DFT results

formula; symmetry; functional; result
Pd2SrZr; P4/mmm, No. 123; PBEsol+DMFT; Sommerfeld coefficient γ 5.844 mJ/(mol K²)
BiCaPd; Pnma, No. 62; r²SCAN; "ΔE_hull 0.0 meV/atom; cohesion energy 3.64 eV/atom; N(EF) 0.49 per eV per atom; Sommerfeld parameter γ from the bare DOS at EF 3.45 mJ/(mol K²); theoretical density 8.14 g/cc; energy of formation including the spin-orbit interaction -0.791 eV/atom"
HfLaO5Sc; Fdd2, No. 43; PET-MAD, harmonic, on a structure that the potential relaxed and DFT didn't; "edge ratio ν_high/ν_low of the lowest-lying vibrational band gap predicted by an ML potential (1 for a gapless spectrum) 1.03; vibrational zero-point energy calculated with a machine learning force field 61.0 meV/atom; MLIP vibrational entropy S_vib at 298 K 163.2 J/(mol K)"
B2CaCoRu; I-4m2, No. 119; r²SCAN; "ΔE_hull 18 meV/atom; cohesion energy 5.46 eV/atom; N(EF) 0.53 per eV per atom; Sommerfeld parameter γ from the bare DOS at EF 6.30 mJ/(mol K²); theoretical density 5.25 g/cc"